| compound | space group | case | method | result |
|---|---|---|---|---|
| KGdGeS4 | P21, #4 | (001)-oriented surface, K termination above S | r2SCAN+rVV10 | outer atoms move out from slab middle (K) -0.20 Å |
| Fe7Sb10O18Br8 | P-1, #2 | - | r2SCAN+U+rVV10 | other spins edge below the valence band top 0.02 eV; other spins edge above the conduction band bottom 0.01 eV |